Calculated properties

compound; symmetry; theory; result
Mg₄ZnSe₅; R3̄m; DFT (PBEsol); cell volume (hexagonal axes, 30 atoms) 595.5 Å³
CoPS₃; C2/m; PBE0; "cell volume 438.4 Å³; number of formula units Z 4"